Calculated properties

| Formula | Space group | Method | Result |
|---|---|---|---|
| BaSrTi2O6 | Fm-3m | PBEsol | unit cell volume 490.2 Å³; number of atoms in the cell 40; volume per atom 12.25 Å³ |
| tetragonal NbW2Ge3Si3 | I4mm, #107 | PET-OMAD-S (machine-learned potential) | cell volume 260.2 Å³; number of atoms in the cell 18; volume per atom 14.46 Å³ |
| monoclinic TlGaCl2F4 | C2/m, #12 | PET-MAD-S 1.6 (machine-learned potential) | volume of the unit cell (Z = 2) 259.4 Å³; volume per atom 16.22 Å³ |
| Fe2CoGe | C2/m | PET-OMat-S (machine-learned potential) | cell volume V 94.79 Å³; number of atoms in the cell 8; volume per atom 11.85 Å³ |
| trigonal cesium monoxide (Cs2O) | P-3m1, #164 | r2SCAN+rVV10 | volume of the conventional unit cell 98.28 Å³; number of formula units Z 1 |
| La2Rh | P-3m1 | N12 | unit cell volume 97.10 Å³; number of formula units Z 1 |
| monoclinic Y3Sc2InN6 | Cm, #8 | PBEsol | conventional cell volume (Z = 2) 312.2 Å³ |
| monoclinic CoPd2Ni5Si8 | Pm, #6 | r2SCAN | unit cell volume (16 atoms) 201.3 Å³; volume per atom 12.58 Å³ |
| monoclinic In4HgSe3 | P2/c, #13 | r2SCAN | cell volume V 414.9 Å³; number of formula units Z 2; volume per atom 25.93 Å³ |
| Rh2O3(II)-type aluminium oxide | - | PBE | unit cell volume (20 atoms) 171.3 Å³; volume per atom 8.566 Å³ |
| tetragonal PtNiAl2 | P4/mmm, #123 | r2SCAN | unit cell volume 52.26 Å³; number of atoms in the cell 4 |
| tetragonal TaPd4Au3 | I4/mmm, #139 | r2SCAN | volume of the conventional unit cell 258.6 Å³; number of atoms in the cell 16 |
| monoclinic Cr2TiV2O10 | P21/m, #11 | r2SCAN+U | unit cell volume (Z = 4) 673.2 Å³ |
| Ca3PCl3 | Pm-3m | LDA | cell volume V (7 atoms) 170.0 Å³ |
| orthorhombic MgHg2Se2Te | Imm2, #44 | PET-OMat-S (machine-learned potential) | cell volume V 379.7 Å³; number of formula units Z 2 |
| hexagonal RbAlSiO4 | P63, #173 | r2SCAN | volume of the conventional unit cell (14 atoms) 211.5 Å³ |
| chalcopyrite silver gallium ditelluride | - | vdW-DF3-opt2 | volume of the unit cell (16 atoms) 491.7 Å³ |
| orthorhombic Ca2ScNbO6 | Pmm2, #25 | PBEsol | volume of the conventional unit cell (10 atoms) 130.9 Å³ |
| cubic Lu2PtPd | Fm-3m, #225 | PBEsol | conventional cell volume 310.7 Å³; number of atoms in the cell 16 |
| orthorhombic Ba2SrIr | Cmcm, #63 | r2SCAN+rVV10 | volume of the conventional unit cell (16 atoms) 627.0 Å³ |
| Ti | Cmcm | PBEsol | volume of the conventional unit cell 66.53 Å³; number of atoms in the cell 4 |
| tetragonal WRh2Al | P4/mmm, #123 | OFR2 | conventional cell volume 55.15 Å³; number of formula units Z 1 |
| Y2CuO2 | I4/mmm | LDA | unit cell volume (10 atoms) 165.1 Å³ |
| rhombohedral MgCdSSe | R3m, #160 | LDA | cell volume (hexagonal axes) 292.7 Å³; number of formula units Z 3 |